Computed values

r2SCAN+rVV10 predicts that amorphous Hf₀.₇Sc₀.₃O₀.₇₄N₀.₇₄ (remark: a learned potential made the glass) has a mass density ρm of 8.346 g/cm3, a Young's modulus E of 151 GPa, a mean number of nearest neighbours around a cation of 5.66, an average nearest-neighbor bond length of 2.133 angstrom and an energy of formation ΔEf of -2.71 eV per atom.
r2SCAN+rVV10 predicts that PtSnTiS₆ (P3̄1c) has a mass per unit volume of 4.847 g/cm3, a ⟨dNN⟩ of 2.423 angstrom, a unit-cell edge length a of 6.126 angstrom, a cell parameter along the c axis of 11.68 angstrom and a Ti-site bond length averaged over the 6 nearest neighbours of 2.458 angstrom.
r2SCAN predicts that Ti3BeP2 (Pnma) has a mass per unit volume of 4.50 g/cm3, an E_hull (compound itself excluded from the hull) of -3 meV per atom, a cohesion energy of 5.19 eV per atom and a total DOS at the Fermi energy of 0.35 per eV per atom.
a learned potential gives amorphous Si₀.₄₈Y₀.₃₆Ta₀.₁₆O₁.₀₇₂N₀.₅₅₂ a ρ_mass of 4.741 g/cm3, a number density (ρN) of 75.396 atoms/nm³ and a mean cation co-ordination number of 5.155.
r2SCAN+rVV10 predicts that KPb₄As₃O₁₂ (P6₃) has a mass per unit volume of 6.64 g/cm3, an E_hull (compound itself excluded from the hull) of -12 meV per atom and a cohesion energy of 4.41 eV per atom.
r2SCAN predicts that Co₇₂Ta₅B₂₃ glass (at.%) (remark: a learned potential made the glass) has a dens. of 9.07 g/cm3.
r2SCAN+rVV10 gives amorphous (HfO₂)₀.₅₇₁(SiO₂)₀.₂₅₄(La₂O₃)₀.₀₅₈(TiO₂)₀.₁₁₆ (remark: a learned potential made the glass) a dens. of 6.64 g/cm3.
r2SCAN+rVV10 predicts that BiIn₂K₂As (P4mm) has a mass per unit volume of 4.81 g/cm3, an E_hull (compound itself excluded from the hull) of 121 meV per atom, a cohesion energy of 2.50 eV per atom and a total DOS at the Fermi energy of 0.29 per eV per atom.
r2SCAN gives InSr (Fdd2) a mass per unit volume of 4.89 g/cm3, an E_hull (compound itself excluded from the hull) of -29 meV per atom, a cohesion energy of 2.66 eV per atom and a total DOS at the Fermi energy of 0.17 per eV per atom.
r2SCAN gives GaP₃N₆ (P1̄) a mass per unit volume of 3.81 g/cm3, an E_hull (compound itself excluded from the hull) of -21 meV per atom and a cohesion energy of 4.67 eV per atom.
vdW-DF-cx predicts that Zr₃N₂ (R3̄c) has a mass per unit volume of 7.06 g/cm3, an E_hull (compound itself excluded from the hull) of 29 meV per atom and a total DOS at the Fermi energy of 0.40 per eV per atom.
r2SCAN gives HfZrPt6 (P4/mmm) a mass per unit volume of 18.48 g/cm3, an E_hull (compound itself excluded from the hull) of 12 meV per atom, a cohesion energy of 6.89 eV per atom and a total DOS at the Fermi energy of 0.06 per eV per atom.
r2SCAN+rVV10 predicts that Ga₂MgI₈ (C2/m) has a mass per unit volume of 4.54 g/cm3, an E_hull (compound itself excluded from the hull) of 6 meV per atom and a cohesion energy of 2.50 eV per atom.
HSE06 gives K₆H₄ClF (C2/m) a mass per unit volume of 1.697 g/cm3, a ⟨dNN⟩ of 2.816 angstrom, a unit-cell edge length a of 21.08 angstrom, a lattice constant b of 4.065 angstrom, a cell parameter along the c axis of 7.106 angstrom and a β angle of the conventional unit cell of 109.5 degrees.
r2SCAN+rVV10 gives BiSc₂As (R3̄m) a mass per unit volume of 6.65 g/cm3, an E_hull (compound itself excluded from the hull) of 27 meV per atom, a cohesion energy of 4.72 eV per atom and a total DOS at the Fermi energy of 0.19 per eV per atom.
r2SCAN gives HgAg₂GeSe₂S₂ (C2) a mass per unit volume of 5.95 g/cm3, an E_hull (compound itself excluded from the hull) of 8 meV per atom and a cohesion energy of 2.89 eV per atom.